DFT results

According to r2SCAN, a neutral Pd vacancy (site 2 of 4) in Pd13Tl9 (space group P-3m1) (44-atom cell) has a density of states within about 0.4 eV of the Fermi level of 0.365 states/eV per atom.
According to PBEsol, a neutral H interstitial in Mg2FeGa3 (space group P63/mmc) (36-atom cell) has a density of states within about 0.4 eV of the Fermi level of 0.523 states/eV per atom, a spin polarisation near the Fermi level of -17.57 %, a net spin moment of the cell of 5.721 μB and a largest spin moment on one atom of 1.242 μB.
At the PBEsol level, HfMo3Se2Te6 (space group P3m1) (-1.2% uniaxial strain along [0001]) shows a density of states within about 0.4 eV of the Fermi level of 0.242 states/eV per atom.
At the r2SCAN level, tetragonal HfZrNi<sub>2</sub>Au<sub>2</sub>Si<sub>4</sub> (space group P-4m2, tetragonal) (2 + 2 superlattice) shows a density of states within about 0.4 eV of the Fermi level of 0.350 states/eV per atom.
At the r2SCAN level, rhombohedral VFeO<sub>3</sub> (space group R3c, rhombohedral) shows a density of states within about 0.4 eV of the Fermi level of 0.703 states/eV per atom, a spin polarisation near the Fermi level of 13.97 %, a largest spin moment on one atom of 3.812 μB and an energy of mixing from Fe2O3 and V2O3 in the R-3c structure of -71.49 meV/atom.
At the rev-vdW-DF2 level, a neutral missing boron atom in cubic Mg<sub>2</sub>Pt<sub>6</sub>B (space group Fm-3m, cubic) (36-atom cell) shows a density of states within about 0.4 eV of the Fermi level of 0.623 states/eV per atom.
According to r2SCAN+SOC, orthorhombic Ti<sub>6</sub>Nb<sub>2</sub>VZn<sub>3</sub> (space group Cmmm, orthorhombic) (+2.4% biaxial strain in the (001) plane, other dimensions held) has a density of states within about 0.4 eV of the Fermi level of 1.318 states/eV per atom, an energy relative to the unstrained cell of 15.28 meV/atom and a mean in-plane stress, positive in tension of 5.887 GPa.
According to HSE06, a substitutional aluminum impurity at the tin site (site 5 of 7) in trigonal Sn<sub>7</sub>Ge<sub>6</sub>Si<sub>3</sub> (space group P3m1, trigonal) (1 in 21) has a density of states within about 0.4 eV of the Fermi level of 0.067 states/eV per atom.
At the PBEsol level, a neutral missing magnesium atom (next to 2 Ba, 9 Mg and 1 Zn) in triclinic BaMg<sub>11</sub>Zn (space group P-1, triclinic) (26-atom cell) shows a density of states within about 0.4 eV of the Fermi level of 0.497 states/eV per atom.
At the LDA level, V substituting for Cu (site 2 of 2) in Cu3AsSe4 (space group I-42m) (16.7% V) shows a density of states within about 0.4 eV of the Fermi level of 0.363 states/eV per atom.
At the r2SCAN level, a neutral missing copper atom in monoclinic Au<sub>5</sub>Ag<sub>2</sub>Cu (space group C2/m, monoclinic) (32-atom cell) shows a density of states within about 0.4 eV of the Fermi level of 0.268 states/eV per atom.
At the SOGGA level, orthorhombic Hf<sub>2</sub>TiVO<sub>8</sub> (space group Imm2, orthorhombic) (remark: doubtful) shows a density of states within about 0.4 eV of the Fermi level of 0.295 states/eV per atom.
According to PBEsol, Ti4BC3 (space group Cm) has a density of states within about 0.4 eV of the Fermi level of 0.328 states/eV per atom and a highest zone-centre vibration of the computed cell of 687.8 cm⁻¹.
At the OFR2 level, cubic niobium ditelluride (space group Pa-3, cubic) shows a density of states within about 0.4 eV of the Fermi level of 1.335 states/eV per atom.
At the PBEsol level, a neutral missing ytterbium atom in cubic Yb<sub>4</sub>As<sub>3</sub> (28-atom cell) shows a density of states within about 0.4 eV of the Fermi level of 0.655 states/eV per atom.
According to r2SCAN+rVV10, orthorhombic Ti<sub>2</sub>S<sub>3</sub>Te (space group Pmn2<sub>1</sub>, orthorhombic) has a density of states within about 0.4 eV of the Fermi level of 0.352 states/eV per atom, a shear modulus (Hill average) of 16.08 GPa, a Young's modulus (Hill average) of 41.20 GPa and a Poisson's ratio (Hill average) of 0.281.